When CsTlSc2S4 in P-6m2 is calculated with r2SCAN, the E_hull is 8 meV per atom, the cohesive energy is 4.61 eV atom⁻¹, the theoretical density is 4.70 g/cm3 and the DFT+SOC formation energy is -1.761 eV atom⁻¹.

When Ra3Nb2VO9 in P-3m1, #164 is calculated with r2SCAN+U, the E_hull is 0.0 meV per atom, the theoretical density is 8.22 g/cm3 and the DFT+SOC formation energy is -3.112 eV atom⁻¹.

We ran r2SCAN on Sr3Ta2O8 in C2/c, #15 and found that its E_hull is 68 meV per atom, its cohesive energy is 6.63 eV atom⁻¹, its theoretical density is 6.28 g/cm3 and its DFT+SOC formation energy is -3.238 eV atom⁻¹.

When Tl5SbS6 in C2/m is calculated with r2SCAN+rVV10, the E_hull is 32 meV per atom, the cohesive energy is 3.09 eV atom⁻¹, the theoretical density is 7.41 g/cm3 and the DFT+SOC formation energy is -0.287 eV atom⁻¹.

When Y2CuGe2O8 in Cm is calculated with r2SCAN+U, the E_hull is 3 meV per atom and the theoretical density is 5.53 g/cm3.

When C22H28MnN6O10S2 in P-1, #2 is calculated with r2SCAN+rVV10, the E_hull is 178 meV per atom, the cohesive energy is 4.78 eV atom⁻¹ and the theoretical density is 1.64 g/cm3.

When Ca2CdUS6 in R3, #146 is calculated with r2SCAN+rVV10, the E_hull is 119 meV per atom, the cohesive energy is 4.61 eV atom⁻¹, the theoretical density is 4.25 g/cm3 and the DFT+SOC formation energy is -1.608 eV atom⁻¹.

We ran r2SCAN+rVV10 on La2S3 in P21/m, #11 and found that its E_hull is 53 meV per atom, its cohesive energy is 6.02 eV atom⁻¹ and its theoretical density is 4.59 g/cm3. Experiment gives La2S3 (phase not stated) a cohesive energy of 5.9288 eV per atom and a density of 4.93 g/cm³.

We ran r2SCAN+U on CaNiP2O7 in P-1, #2 and found that its E_hull is 5 meV per atom and its theoretical density is 3.64 g/cm3.

When Na2InVF6 in P1 is calculated with r2SCAN+U, the E_hull is 72 meV per atom and the theoretical density is 3.57 g/cm3.

When BiMn2PaO8 in I-4m2 is calculated with r2SCAN+U, the E_hull is 211 meV per atom, the theoretical density is 6.88 g/cm3 and the DFT+SOC formation energy is -2.141 eV atom⁻¹.

When Na2RhF8 in C2/m, #12 is calculated with r2SCAN, the E_hull is 23 meV per atom, the cohesive energy is 3.30 eV atom⁻¹ and the theoretical density is 3.31 g/cm3.